DFT results

| crystal | space group | case | functional | remark | result |
|---|---|---|---|---|---|
| tetragonal Sb1 Sc1 Y1 | #129 | (101) slab, outermost layer Sb, subsurface Sc | DFT (r2SCAN) | - | outer atoms move out from slab middle (Sb) -0.14 Å |
| monoclinic F8 Mg1 Nb1 O2 V1 | #8 | uniaxial strain ∥ [100]: +3.6% | r2SCAN+D3(BJ) | - | mean transverse strain -0.981 % |
| monoclinic Au2 Pd1 | #12 | - | hybrid DFT (HSE06) | without LO-TO splitting | highest zone-center phonon frequency 172 cm-1 |
| Sr2Pt3ZnGe4 | P-4m2 | - | HSE12 | - | density of states within about 0.2 eV of the Fermi level 0.292 states/eV per atom |
| rhombohedral Ag2 Cd3 P10 | #160 | - | DFT (r2SCAN) | - | distance to the next valence band 0.00 eV |
| rhombohedral Cs1 Lu1 Se1 Te1 | #160 | - | DFT (r2SCAN) | - | lowest optical phonon at the zone centre (negative if imaginary) 51.20 cm⁻¹; mean electronic relative permittivity 5.606; long-wavelength refractive index (mean over directions) 2.368; birefringence (extraordinary less ordinary index) -0.244 |
| hafnium aluminum lanthanum oxide glass (Hf0.37Al0.33La0.3O1.685) | - | - | r2SCAN+rVV10 | a learned potential made the glass | mean Born charge (Al) 2.82 e; mean Born charge (Hf) 4.72 e; mean Born charge (La) 4.13 e; mean Born charge (O) -2.32 e |
| tetragonal Fe2 Ru1 Ti3 | #123 | - | DFT (r2SCAN) | - | net magnetic moment 0.00 μB/atom |
| cubic Nb1 Pb1 Rh1 | #216 | - | PET-OMAD-S (machine-learned potential) | - | lowest optical phonon at the zone centre (negative if imaginary) 162.0 cm⁻¹; mean lattice thermal conductivity at 300 K 10.08 W/(m K); mean lattice thermal conductivity at 300 K with a single isotope of each element 10.10 W/(m K) |
| rhombohedral Be4 Mg1 S1 Se4 | #160 | ε_biax = +3% in the (10-10) plane | PBE0 | - | calculated band gap 3.53 eV |
| trigonal Mn8 Mo3 Ru1 | #156 | - | DFT (r2SCAN) | - | states at the Fermi level per eV per atom of its element (Mo 4d) 1.05; states at the Fermi level per eV per atom of its element (Mn 3d) 0.71; states at the Fermi level per eV per atom of its element (Ru 4d) 0.84 |
| orthorhombic Cu1 Sb1 Te2 | #62 | temperature: 600, bands: hse06, carriers: electrons, doping: 19 | AMSET without the carriers' screening of phonons (r2SCAN's bands fitted to HSE06's, with spin-orbit coupling) | - | mobility of electrons at 600 K by AMSET 55 cm²/(V s); mobility of electrons at 600 K by AMSET along the second-best axis 44 cm²/(V s); share of polar phonons in the pure crystal's scattering of electrons at 600 K 91 %; rate at which polar phonons scatter electrons in the pure crystal at 600 K 71.6 per ps; mobility with 10¹⁹ electrons per cm³ at 600 K by AMSET 51 cm²/(V s); conductivity with 10¹⁹ electrons per cm³ at 600 K by AMSET 82 S/cm |
| CaPrSi3 | Cmcm | - | DFT (r2SCAN) | - | highest vibration at Γ, without the longitudinal shift 475 cm⁻¹; lowest optical vibration -122 cm⁻¹ |
| CaBe2Ge2-type YIr2Si2 | - | - | DFT (r2SCAN) | - | elastic constant (C11) 280 GPa; elastic constant (C12) 155 GPa; elastic constant (C13) 146 GPa; elastic constant (C33) 296 GPa; elastic constant (C44) 72.7 GPa; elastic constant (C66) 73.5 GPa |
| monoclinic Ag13 Al5 | #6 | - | DFT (r2SCAN) | - | states at the Fermi level 0.22 per eV per atom |
| tetragonal As1 Nb1 | #109 | As_i diffusion, path: the easiest | r2SCAN on a learned potential's paths | - | migration barrier 0.39 eV |